Simulation summary

* Li2Ti6O13 (lithium hexatitanate) (space group C2/m): DFT-r2SCAN energy above hull (E_hull) 27 meV/atom, E_coh per atom 6.42 eV atom⁻¹, ρ 3.25 g/cm3
* In2O5Sr2 (space group C2/m), mobile electrons: r2SCAN + SOC thermoelectric power at 600 K and a carrier density of 1e+18 cm⁻³ -427 μV K⁻¹, thermoelectric power at 600 K and a carrier density of 1e+19 cm⁻³ -235 μV K⁻¹, thermoelectric power at 600 K and a carrier density of 1e+20 cm⁻³ -83 μV K⁻¹
* Ga6Mn2P (space group Cmm2): DFT-r2SCAN site magnetic moment (max.) 3.72 Bohr magnetons, magnetic polarization J 0.02 T, unsigned degree of spin polarisation at EF 11 %
* Li4Fe2WTeO12 (space group P1): r2SCAN+U shifted to the HSE06 gap long-wavelength limit of the optical refractive index n∞ 2.68, electronic dielectric constant 7.16, refractive index at 589 nm 3.45, Δn (long-wavelength limit) 0.581, refractive-index anisotropy at 589 nm 1.477, photon energy hν at the 1 per micron onset of direct absorption 1.60 eV
* B2 RhAl (space group Pm-3m): r2SCAN+D3(BJ) mean atomic volume 13.0 Å3/atom
* CoGaMnPt (space group F-43m): DFT-r2SCAN modulus of rigidity 72.5 GPa, elastic modulus (E) 192 GPa, lateral contraction ratio ν 0.32, ρ 11.8 g/cm3, bulk modulus (K) 181 GPa, universal anisotropy factor AU 1.6
* Ag2AlFeCl6I2 (space group P1), 1 + 1 superlattice: MACE-MPA-0 (machine-learned potential) (remark: doubtful: it relaxed to a cell whose proportions differ from the given one's by over 8%) formation energy from the elements -0.97 eV atom⁻¹
* Ba2CaC6O6N6 (space group R-3), holes: r2SCAN + SOC (remark: The holes are so heavy that they may hop rather than move in bands, which the calculation assumes) thermoelectric power at 600 K and a carrier density of 1e+18 cm⁻³ 820 μV K⁻¹, thermoelectric power at 600 K and a carrier density of 1e+19 cm⁻³ 622 μV K⁻¹, thermoelectric power at 600 K and a carrier density of 1e+20 cm⁻³ 423 μV K⁻¹, thermoelectric power at 600 K and a carrier density of 1e+21 cm⁻³ 224 μV K⁻¹